DFT results

BeSiN2 [Cm]
functional: HSE06
conventional cell volume (24 atoms): 198.7 Å³